With r²SCAN+U, we obtain for MgV4O8 [#6] a calculated VBM–CBM gap of 0.34 eV. With PET-MAD-S 1.6 (machine-learned potential), we obtain for B2 RuAl [Pm-3m] (+0.75% biaxial strain in the (110) plane) a lowest optical phonon frequency at Γ (imaginary shown as negative) of 305.0 cm-1. Calculations on Fe2B (101) [I4/mcm] on a La2O2Se (01-11) [P-3m1] substrate with r²SCAN+rVV10 (remark: this method failed a lab check: work of separation) yield a work of separation W_sep of 1.70 J/m2. With r²SCAN+rVV10 with HSE06 band edges, we obtain for As on Si's site in SiSe2 [P21/c] (site 4e at 0.34 0.15 0.72, in the growth that favours it most) an E_form at the VBM (q = +1) of -0.23 eV, an E_form at the VBM (q = 0) of 0.61 eV and an E_form at the VBM (q = -1) of 2.29 eV.